First-principles data

orthorhombic Fe1 Ni1 O5 P1 (space group Pnma)
functional: r2SCAN+U
S$_{vib}$ at 50 K: 5.6 J/(mol K)
S$_{vib}$ at 100 K: 27.2 J/(mol K)
S$_{vib}$ at 200 K: 81.6 J/(mol K)
S$_{vib}$ at 298 K: 130.4 J/(mol K)
S$_{vib}$ at 600 K: 240.8 J/(mol K)
S$_{vib}$ at 1000 K: 334.4 J/(mol K)

hexagonal B1 Re1 (space group P$\bar{6}$m2)
functional: r2SCAN, harmonic
first phonon bandgap edge ratio f$_{upper}$/f$_{lower}$ from r2SCAN (1 when no gap exists): 2.20
zero-point energy (r2SCAN): 74.2 meV per atom
harmonic vibrational entropy at 298 K from r2SCAN: 35.2 J/(mol K)

cubic Au1 Ni1 Sb1 (space group F$\bar{4}$3m)
functional: PBEsol+DMFT
Sommerfeld parameter γ: 4.539 mJ/(mol K²)

orthorhombic Co5 Ir1 Mo2 (space group Amm2), +2.25% shear strain between [010] and [100]
functional: PBEsol+DMFT
Sommerfeld parameter γ: 36.232 mJ/(mol K²)

Ni3 Rh2, film with its surfaces parallel to the (0001) planes, about 10 Å thick ({111} on the underlying cubic axes), with Cu for the outermost Ni
functional: PBEsol+DMFT
Sommerfeld parameter γ: 30.180 mJ/(mol K²)

SrCuIn6 (space group P4/mmm)
functional: r²SCAN
energy above hull (E$_{hull}$): 21 meV per atom
E$_{coh}$: 2.77 eV/atom
Fermi-level density of states: 0.24 per eV per atom
unrenormalised electronic heat capacity coefficient: 4.48 mJ/(mol K²)
mass per unit volume: 6.76 g cm⁻³

glassy silicon aluminum oxynitride (Al/(Si+Al) = 0.4, N/(N+O) = 0.32)
functional: r2SCAN+rVV10
remark: a learned potential made the glass
vibrational contribution to the entropy at room temperature: 1.50 k_B per atom
ZPE: 102 meV per atom

orthorhombic Ni1 Re1 S4 (space group Cmmm)
functional: PBEsol+DMFT
Sommerfeld parameter γ: 10.176 mJ/(mol K²)